Calculated properties

We ran DFT-r2SCAN on intermetallic VRu4Ga3 [R-3m] (spin-orbit: if heavy) and found that its electrical resistivity of a square nanowire 8 nm wide at 300 K (r2SCAN, with any SOC correction) is 32.6 uOhm cm.